Simulation summary

Task: estimate the r²SCAN+U+rVV10 result for WICl₂ (C2).
Answer: net moment per formula unit 0.00 μB

Task: estimate the r²SCAN0 result for hexagonal Laves phase Os₂La.
Answer: net moment per formula unit 0.00 μB

Task: estimate the r2SCAN result for ZrPr₂S₅ (Pnma) (remark: 4f moments left out).
Answer: net moment per formula unit 0.00 μB

Task: estimate the r²SCAN+rVV10 result for HgRb₃Cl₅ (Fm-3m).
Answer: net moment per formula unit 0.00 μB

Q: What does r²SCAN+rVV10 give for Sn₂HgMgP₄ (I-4)?
A: The net moment per formula unit is 0.00 μB.

Q: What does r2SCAN give for B₁₀O₉N₄ (Amm2)?
A: The net moment per formula unit is 0.00 μB.

Task: estimate the r2SCAN result for Al₃Rh₄Li (Im-3m).
Answer: net moment per formula unit 0.00 μB

Task: estimate the r2SCAN result for TiNiP (P-62m).
Answer: net moment per formula unit 0.4 μB